DFT results

r2SCAN+rVV10 gives Cs$_2$LiCu$_2$Br$_6$ in C2/m an energy above hull (E$_{hull}$) of 37 meV per atom, an energy of cohesion of 3.08 eV/atom, a density of states at the Fermi energy of 0.37 per eV per atom, a γ$_{band}$ of 9.6 mJ/(mol K²) and a density ρ of 4.36 g/cc.